formula & space group & system & functional & remark & result \\
\hline
Pt5Ge & C2/m & - & r²SCAN & - & plasma energy 3.06 eV; v$_{F}$,rms 2.86 ×10⁵ m/s; bulk resistivity × electron mean free path 17.5 ×10⁻¹⁶ Ω m²; minimum plasma energy ħω_p 2.82 eV; ħω_p (max) 3.42 eV; product of bulk resistivity and mean free path (ρ$_{0λ}$) along the optimal axis 14.6 ×10⁻¹⁶ Ω m² \\
PdCu$_{14}$Si & Amm2, #38 & - & r²SCAN & - & first-neighbor distance r(Cu–Cu) 2.48 Å; nearest-neighbour bond length d(Cu–Si) 2.52 Å; nearest-neighbour bond length d(Pd–Si) 2.52 Å \\
Co$_{2}$TiSi$_{2}$ & I4/mmm, #139 & - & GGA-PBEsol & - & ΔH$_{f}$ -0.7 eV atom⁻¹ \\
Ag6Au2In & C2/c & - & r²SCAN & - & EFG V$_{zz}$ (In) -3.94 ×10²¹ V/m²; EFG asymmetry (In) 0.97; absolute value of the nuclear quadrupole coupling constant of indium 73.6 MHz; max. NQR freq. (In) 11.3 MHz \\
Ba$_{3}$MgMo$_{2}$O$_{9}$ & C2, #5 & - & r2SCAN+U and HSE06 & - & elastic stiffness constant C$_{11}$ 246 GPa; elastic stiffness constant C$_{12}$ 80.5 GPa; elastic stiffness constant C$_{13}$ 72.0 GPa; elastic stiffness constant C$_{22}$ 250 GPa; elastic stiffness constant C$_{23}$ 74.4 GPa; elastic stiffness constant C$_{33}$ 252 GPa \\
Ba$_{2}$RuPbS$_{6}$ & P4/mmm, #123 & P = 4 GPa & GGA-PBEsol & doubtful & spin polarisation near the Fermi level -42.73 % \\
Ag$_{5}$Zn$_{2}$Al & Pbam, #55 & - & r²SCAN & - & ρ × λ (worst axis) 11.6 ×10⁻¹⁶ Ω m² \\
Ag$_{2}$Al$_{2}$Te$_{3}$S & C2, #5 & T/K = 300 & r2SCAN+rVV10 & - & κ$_{L}$ along a in a single 100 nm grain 0.70 W/m-K; lattice thermal conductivity κ$_{L}$ of an individual 100 nm crystallite along the b axis 0.71 W/m-K; c-axis κ$_{ph}$ within one 100 nm crystallite 0.66 W/m-K \\